{"formula": "HfN3Sc2", "sg": "P-3m1", "xc": "r2SCAN", "min. optical phonon freq. at Γ (imag. as negative) [cm^-1]": 139.3}
{"formula": "O8Sn3Zr", "sg": "Cm", "xc": "r2SCAN", "density [g/cm^3]": 5.557, "mean NN distance [Å]": 1.994, "unit-cell parameter a [Å]": 13.07, "lattice parameter b [Å]": 3.976, "c-axis lattice parameter [Å]": 6.916, "∠(a, c) of the conventional cell [°]": 106.9}